When Y2CoGa8 [P4/mmm] is calculated with DFT-r2SCAN, the electron phonon coupling lambda is 0.45, the three lowest branches share of lambda is 19 %, the superconducting temperature is 0.55 K, the superconducting temperature anisotropic is 0.71 K, the superconducting temperature by McMillan's formula is 0.65 K and the superconducting temperature by Allen and Dynes formula is 0.66 K.
When LiN [Immm] is calculated with DFT-r2SCAN, the electron phonon coupling lambda is 0.28, the three lowest branches share of lambda is 34 %, the superconducting temperature is 0.00 K, the superconducting temperature anisotropic is 0.00 K, the Sommerfeld coefficient with phonon enhancement is 1.1 mJ/(K² mol of formula units) and the states of both spins at Fermi level is 0.18 per eV per atom.
When ThRh2B2C [I4/mmm] is calculated with PBEsol + SOC, the electron phonon coupling lambda is 0.24, the three lowest branches share of lambda is 30 %, the superconducting temperature is 0.00 K, the superconducting temperature anisotropic is 0.00 K, the Sommerfeld coefficient with phonon enhancement is 3.4 mJ/(K² mol of formula units) and the states of both spins at Fermi level is 0.19 per eV per atom.
When rock-salt LaTe [Fm-3m] is calculated with PBEsol + SOC, the electron phonon coupling lambda is 0.40, the three lowest branches share of lambda is 79 %, the superconducting temperature is 0.16 K, the superconducting temperature anisotropic is 0.19 K, the superconducting temperature by McMillan's formula is 0.19 K and the superconducting temperature by Allen and Dynes formula is 0.19 K. As measured, it has a superconducting temperature of 1.48 K (NaCl type).
We ran DFT-r2SCAN on ZrMoP [P-62m] and found that its electron phonon coupling lambda is 0.28, its three lowest branches share of lambda is 14 %, its superconducting temperature is 0.00 K, its superconducting temperature anisotropic is 0.00 K, its Sommerfeld coefficient with phonon enhancement is 3.5 mJ/(K² mol of formula units) and its states of both spins at Fermi level is 0.38 per eV per atom.
When TbCoSi2 [Cmcm] is calculated with DFT-r2SCAN, the electron phonon coupling lambda is 0.48, the three lowest branches share of lambda is 26 %, the superconducting temperature without 4f moments is 1.1 K, the superconducting temperature anisotropic without 4f moments is 1.2 K, the superconducting temperature by McMillan's formula without 4f moments is 1.3 K and the superconducting temperature by Allen and Dynes formula without 4f moments is 1.3 K.
We ran DFT-r2SCAN on CaAuSn [Imm2] and found that its electron phonon coupling lambda is 0.43, its three lowest branches share of lambda is 28 %, its superconducting temperature is 0.31 K, its superconducting temperature anisotropic is 0.90 K, its superconducting temperature by McMillan's formula is 0.36 K and its superconducting temperature by Allen and Dynes formula is 0.37 K.
We ran DFT-r2SCAN on Ti4C3O [R-3m] and found that its electron phonon coupling lambda is 0.61, its three lowest branches share of lambda is 29 %, its superconducting temperature is 6.6 K, its superconducting temperature anisotropic is 10 K, its superconducting temperature by McMillan's formula is 7.3 K and its superconducting temperature by Allen and Dynes formula is 7.5 K.
When Zr2Cd [I4/mmm] is calculated with DFT-r2SCAN, the electron phonon coupling lambda is 0.66, the three lowest branches share of lambda is 37 %, the superconducting temperature is 3.1 K, the superconducting temperature anisotropic is 3.8 K, the superconducting temperature by McMillan's formula is 3.4 K and the superconducting temperature by Allen and Dynes formula is 3.5 K.
We ran DFT-r2SCAN on YMg2ZrAu4 [P4/mmm] and found that its electron phonon coupling lambda is 0.69, its three lowest branches share of lambda is 46 %, its superconducting temperature is 1.7 K, its superconducting temperature anisotropic is 1.8 K, its superconducting temperature by McMillan's formula is 1.9 K and its superconducting temperature by Allen and Dynes formula is 2.0 K.
We ran DFT-r2SCAN on SmPdTl [P-62m] and found that its electron phonon coupling lambda is 0.50, its three lowest branches share of lambda is 24 %, its superconducting temperature without 4f moments is 0.65 K, its superconducting temperature anisotropic without 4f moments is 0.68 K, its superconducting temperature by McMillan's formula without 4f moments is 0.75 K and its superconducting temperature by Allen and Dynes formula without 4f moments is 0.76 K.
We ran DFT-r2SCAN on A15 Mo3Al [Pm-3n] and found that its electron phonon coupling lambda is 0.33, its three lowest branches share of lambda is 10 %, its superconducting temperature is 0.00 K, its superconducting temperature anisotropic is 0.00 K, its Sommerfeld coefficient with phonon enhancement is 5.1 mJ/(K² mol of formula units) and its states of both spins at Fermi level is 0.41 per eV per atom. When it is measured, the superconducting temperature is 0.58 K (A15, highest reported, composition may deviate from 3:1).
When TaO [Pm-3m] is calculated with PBEsol + SOC, the electron phonon coupling lambda is 0.48, the three lowest branches share of lambda is 21 %, the superconducting temperature is 1.3 K, the superconducting temperature anisotropic is 1.5 K, the superconducting temperature by McMillan's formula is 1.5 K and the superconducting temperature by Allen and Dynes formula is 1.5 K.
We ran PBEsol + SOC on C14 CeOs2 [P63/mmc] and found that its electron phonon coupling lambda is 0.61, its three lowest branches share of lambda is 25 %, its superconducting temperature is 1.6 K, its superconducting temperature anisotropic is 1.5 K, its superconducting temperature by McMillan's formula is 1.8 K and its superconducting temperature by Allen and Dynes formula is 1.8 K. As measured, it has a superconducting temperature of 1.1 K (C14, ac susceptibility).
We ran DFT-r2SCAN on LaYMg2Ag4 [R-3m] and found that its electron phonon coupling lambda is 0.73, its three lowest branches share of lambda is 52 %, its superconducting temperature is 2.0 K, its superconducting temperature anisotropic is 2.2 K, its superconducting temperature by McMillan's formula is 2.3 K and its superconducting temperature by Allen and Dynes formula is 2.4 K.
We ran DFT-r2SCAN on SrLa2Ag3 [P4/mmm] and found that its electron phonon coupling lambda is 0.59, its three lowest branches share of lambda is 37 %, its superconducting temperature is 0.99 K, its superconducting temperature anisotropic is 1.0 K, its superconducting temperature by McMillan's formula is 1.1 K and its superconducting temperature by Allen and Dynes formula is 1.2 K.